DFT-r2SCAN run on orthorhombic Sn2Gd [Cmcm, no. 63] finished: energy above the convex hull = 0.0 meV atom⁻¹, cohesive energy = 4.13 eV/atom, N(EF) = 0.38 per eV per atom, band-structure Sommerfeld coefficient γ_band = 2.67 mJ/(mol K²), density = 8.15 g/cc, heat of formation with spin-orbit effects included = -0.618 eV/atom